DFT results

| formula | symmetry | case | method | remark | surface formation energy [J/m2] |
|---|---|---|---|---|---|
| (100) orthorhombic BPd₃ surface | Pnma, #62 | outermost layer Pd, subsurface B | r2SCAN | - | 1.91 |
| (311) D03 AlFe₃ surface | - | - | r2SCAN | - | 2.21 |
| (211) cubic Be₃P₄Zn₃ surface | P4̄3m, #215 | - | r2SCAN | - | 0.05 |
| (112̄8) hexagonal AgGaS₂ surface | P6₃/mmc, #194 | - | r2SCAN | perhaps lowered by a distortion | 0.20 |
| (202̄1) trigonal Cu₂Hf₃Os surface | P3̄m1, #164 | - | r2SCAN | - | 2.14 |
| Eu2Co(SO4)2(TeO3)2 | P-1 | (010) surface, ending in 2 O over O | r2SCAN | - | 0.33 |
| (110) orthorhombic InSe surface | Pnnm, #58 | outermost layer Se, subsurface Se and In | r2SCAN+rVV10 | - | 0.53 |
| Hf2CuGe4 | Cmcm | (171) surface | r2SCAN+rVV10 | - | 1.66 |
| WPd3 | I4/mmm | (100) surface, 3.8 Å film | HSE06 | doubtful: it includes the strain energy of another functional's geometry | 1.90 |
| (110) tetragonal BiHfZr surface | I4mm, #107 | 13.2-Å-thick slab | PBEsol | - | 1.33 |
| (110) monoclinic S₆Sn₅ surface | C2/m, #12 | outermost layer S, subsurface Sn and S | r2SCAN+rVV10 | - | 0.25 |
| (001) orthorhombic Ra₂Si surface | Pnma, #62 | - | r2SCAN | - | 0.40 |
| K2Nb3O5Cl7 | C2/c | (100) surface, ending in K over 3 Cl | r2SCAN | - | 0.09 |
| (100) tetragonal Pd₃Ti surface | I4/mmm, #139 | 9.7-Å-thick slab | MACE-MPA-0 (machine-learned potential) | - | 1.75 |
| (213̄1) rhombohedral ordered In₁.₅Al₀.₅O₃ surface | R3̄, #148 | - | r2SCAN | may be polar | 1.32 |
| Cu2HgSnTe3Se | Cm | (001) surface | r2SCAN | - | 0.28 |